Computed values

the Pt-Co-Cu compound Pt₂Co₅Cu (Cmmm, No. 65) was studied in DFT (LDA), where its cell volume V (Z = 2) equals 183.3 Å³ and its volume per atom equals 11.46 Å³.